DFT results

Compound  Symmetry  Method  Result
ZnSc₄  I4/mmm, no. 139  GGA-PBEsol  mass per unit volume 3.78 g/cm^3; formation energy with respect to competing phases 48 meV/atom; DOS at the Fermi level 1.57 per eV per atom
Ru₃Sr₈N₈  C2/m, no. 12  r²SCAN  nearest-neighbour Ru–N distance 1.81 Å; nearest-neighbour Sr–N distance 2.60 Å